Computed values

## BaPdAlSi2 (I4mm)
LAK results
cell volume V (Z = 2): 214.0 Å³

## ScN (P63/mmc)
PBE results
conventional cell volume (4 atoms): 53.93 Å³

## Sr2CuO2Cl (R-3m)
PBEsol results
unit cell volume (hexagonal axes, 18 atoms): 375.8 Å³
volume per atom: 20.88 Å³

## ordered GaP0.5As0.5 (P4/mmm)
PBEsol results
cell volume V: 70.26 Å³
number of atoms in the cell: 4